First-principles data

monoclinic yttrium zirconate (Y2Zr2O7) in No. 12; r²SCAN; me* 0.52 m_0
Ca2SCl2 in R-3m, sheet, 3 layers; LDA; conduction band minimum below the vacuum level 3.81 eV
monoclinic C2H8Cl5Hg2N in No. 14; HSE06; calculated smallest direct gap 3.82 eV; calculated E_gap with SO coupling 3.75 eV; calculated smallest direct gap including spin–orbit coupling (SOC) 3.79 eV
hexagonal francium zinc cadmium arsenide (Fr2ZnCdAs2) in No. 187, +1.5% biaxial strain in the (0001) plane; SG4; average volume per atom 33.7 Å^3/atom
VWO4 in Pbcn; r²SCAN; shear elastic modulus 116 GPa; Young's modulus of elasticity 300 GPa
cubic Li-Zr-Rh-Sn compound LiZrRhSn in No. 216; GGA-PBEsol; ε(0) 28.7
monoclinic lanthanum tin fluoride (LaSnF7) in No. 14; r²SCAN; average net Bader charge per La atom 2.44 e; average net Bader charge per Sn atom 2.87 e; average net Bader charge per F atom -0.76 e
monoclinic Ni8BP2 in No. 12; r²SCAN; average net Bader charge per Ni atom 0.12 e; average net Bader charge per B atom -0.25 e; average net Bader charge per P atom -0.35 e
Cu2ZrSeS2 in C2/m; r²SCAN+SOC (remark: The undoped crystal's own electrons and holes change the coefficient by 10 μV/K or more up to 10¹⁸ per cm³ at 600 K and up to 10¹⁹ at 900 K, and the second set's often at heavier doping and lower temperature too. Those values hang on the gap, and on giving electrons and holes the same relaxation time. r2SCAN usually makes a gap too narrow. HSE06 gives these bands a gap of 1.23 eV); undoped electrical conductivity over relaxation time along the best-conducting direction at 600 K 0.014 ×10¹⁸ per Ω m s; undoped electrical conductivity over relaxation time along the best-conducting direction at 900 K 0.24 ×10¹⁸ per Ω m s; intrinsic conductivity per relaxation time σ/τ at 600 K along the second most conductive axis 0.0045 ×10¹⁸ per Ω m s; intrinsic conductivity per relaxation time σ/τ at 900 K along the second most conductive axis 0.076 ×10¹⁸ per Ω m s; undoped conductivity-to-relaxation-time ratio in the third most conductive principal direction at 600 K 0.0029 ×10¹⁸ per Ω m s; undoped conductivity-to-relaxation-time ratio in the third most conductive principal direction at 900 K 0.044 ×10¹⁸ per Ω m s
orthorhombic strontium calcium phosphide (Sr2CaP2) in No. 72, Ca vacancy defect; r²SCAN+rVV10 with HSE06 band edges (remark: further charges may be stable); trap level Et − Ev (4+/3+) 0.01 eV; trap depth Ec − Et (4+/3+) 1.95 eV; trap level Et − Ev (3+/2+) 0.12 eV; trap depth Ec − Et (3+/2+) 1.84 eV; trap level Et − Ev (2+/0) 0.37 eV; trap depth Ec − Et (2+/0) 1.59 eV
rhombohedral Al2Ti5C2N in No. 166; r²SCAN; shear elastic modulus 132 GPa; Young's modulus of elasticity 313 GPa; Poisson ratio 0.19; mass density 4.28 g/cm3; bulk modulus B 166 GPa; AU 0.03
ScNi2Pt2Au in Imm2, +0.8% biaxial strain in the (001) plane; r²SCAN+rVV10; calculated Eg 0.00 eV